Calculated properties

crystal & symmetry & system & functional & refractive index at 589 nm (for photon energies below the direct gap) & optical birefringence at λ = 589 nm (provided ħω is below the direct bandgap) \\
\hline
BaBi$_2$O$_6$ & P-31m, no. 162 & gap: HSE06, wavelength: 589, thickness: 500 & r2SCAN with independent particles and HSE06's gap, at 589 nm & 2.04 & 0.073 \\